Computed values

r2SCAN meta-GGA gives SeSn3Te2 (P-3m1, #164) a density of 6.258 g/cm³, a mean distance to the nearest neighbour of 3.104 Å, a lattice constant a of 4.428 Å, a lattice constant c of 10.79 Å and a mean distance from the Sn site to its 6 nearest neighbours of 3.127 Å.
r2SCAN meta-GGA gives gamma-nickel(II) orthosilicate a density of 5.35 g/cm³, an energy above competing phases of 4 meV/atom and a cohesive energy of 5.58 eV/atom. In the lab, it shows a density of 5.35 g/cm³ (spinel, 298 K, X-ray).
a learned potential gives amorphous Ga5Ge31Si16Te48 a density of 4.859 g/cm³, a number density of 31.893 atoms/nm³ and a mean coordination of 3.129.
r2SCAN+rVV10 gives C2O6Ta (P-1, #2) a density of 4.32 g/cm³, an energy above competing phases of 59 meV/atom and a cohesive energy of 6.50 eV/atom.
r2SCAN meta-GGA predicts that O20PtTi9 (Cmmm, #65) has a density of 5.00 g/cm³, an energy above competing phases of 17 meV/atom and a cohesive energy of 6.53 eV/atom.
r2SCAN+rVV10 gives amorphous Sn77Zn23 oxide (remark: a learned potential made the glass) a density of 6.41 g/cm³.
r2SCAN+rVV10 gives amorphous As27Se73 (remark: a learned potential made the glass) a density of 4.37 g/cm³.
r2SCAN meta-GGA gives In2P2Sr (P63/mmc, #194) a density of 4.77 g/cm³, an energy above competing phases of -72 meV/atom and a cohesive energy of 3.46 eV/atom.
r2SCAN meta-GGA gives Li6VO5Cl (F-43m) a density of 2.34 g/cm³, an energy above competing phases of 26 meV/atom and a cohesive energy of 4.60 eV/atom.
r2SCAN meta-GGA predicts that amorphous Co65B19Nb16 (remark: a learned potential made the glass) has a density of 8.443 g/cm³, a mean coordination of 12.225, a mean bond length of 2.490 Å and a formation energy of -0.035 eV/atom.
r2SCAN+rVV10 gives rock-salt GeSe (Fm-3m) a density of 5.76 g/cm³, an energy above competing phases of 76 meV/atom, a cohesive energy of 3.55 eV/atom and a states at Fermi level of 0.00 per eV per atom. In the lab, GeSe (Pnma) shows a cohesive energy of 642 kJ/mol, or 3.33 eV per atom (heats of formation). In the lab, GeSe (orthorhombic, Pnma) shows a density of 5.52 g/cm³.
r2SCAN meta-GGA predicts that AlCaFO4Si (C2/c, #15) has a density of 3.44 g/cm³, an energy above competing phases of -1 meV/atom and a cohesive energy of 6.26 eV/atom.
r2SCAN meta-GGA gives As2B4PSb (Pmm2, #25) a density of 5.062 g/cm³, a mean distance to the nearest neighbour of 2.036 Å, a lattice constant a of 3.420 Å, a lattice constant b of 6.860 Å, a lattice constant c of 4.835 Å and a mean distance from the B site to its 4 nearest neighbours of 2.100 Å.
r2SCAN meta-GGA gives Ge7Ni16Y6 (Fm-3m, #225) a density of 7.85 g/cm³, an energy above competing phases of 47 meV/atom, a cohesive energy of 4.90 eV/atom and a states at Fermi level of 0.73 per eV per atom.
r2SCAN meta-GGA gives HfZr2O6 (Pbca) a density of 7.52 g/cm³, an energy above competing phases of 15 meV/atom and a cohesive energy of 7.61 eV/atom.
DFT (PBEsol) predicts that C2TaTh (Pnma, #62) has a density of 12.44 g/cm³, an energy above competing phases of -32 meV/atom and a states at Fermi level of 0.30 per eV per atom.